[r2SCAN+rVV10] rhombohedral TlBiS2(0001) on cubic Na2S(111): work of separation = 0.32 J/m², shortest distance across = 2.74 Å, interface dipole = 1.16 eV
[r2SCAN + spin-orbit coupling] triclinic C18H20N4O6 (space group P-1): valence spin splitting = 0.00 meV, valence spin splitting coefficient α = 0.00 eV Å, conduction spin splitting = 0.00 meV, conduction spin splitting coefficient α = 0.00 eV Å
[DFT (r2SCAN)] orthorhombic La-Mg-Cu compound La3Mg4Cu4 (space group Immm): resistivity times mean free path along worst axis = 21.3 ×10⁻¹⁶ Ω m²
[GW (G0W0@r2SCAN)] double perovskite Cl6Cs2KSc: calculated band gap = 7.70 eV
[DFT (r2SCAN)] Sc3NiZn2 (space group C2/m), Pt substituting for Ni, 1 in 4: lattice constant a = 4.659 Å, lattice constant b = 13.85 Å, lattice constant c = 3.278 Å, mean distance from the doped site to its 8 nearest neighbours = 2.820 Å, change in volume per atom = 1.014 %
[r2SCAN+rVV10] triclinic indium zirconium fluoride (In3ZrF7) (space group P1): mean on site force constant (In) = 52 N/m, mean on site force constant (Zr) = 430 N/m, mean on site force constant (F) = 88 N/m
[DFT (r2SCAN)] Sc6NbTe2 (space group P-62m): volume = 23.4 Å³/atom
[r2SCAN+rVV10] monoclinic PSe (space group C2/m): field gradient Vzz (P) = -9.51 ×10²¹ V/m², field gradient's asymmetry (P) = 0.38, field gradient Vzz (Se) = -48.0 ×10²¹ V/m², field gradient's asymmetry (Se) = 0.33